Computed values

CsRbAu$_{2}$Hg$_{2}$ (space group P$\bar{3}$m1, no. 164) / r²SCAN / free-carrier plasma energy without interband screening: 3.81 eV / lowest principal unscreened plasma frequency: 2.54 eV / energy of the lowest plasmon mode: 1.49 eV / spectral width of the transmission window above the plasmon: 0.08 eV / α$_{s}$ (opaque sample): 58 % / T$_{vis}$ of a 10 nm film: 48 %